| compound | space group | method | formation energy [eV per atom] |
|---|---|---|---|
| MoPoO4(SO4) | P3m1, no. 156 | r2SCAN+D4 | -1.57 |
| RhOF | Pmn2_1, no. 31 | r2SCAN | -1.29 |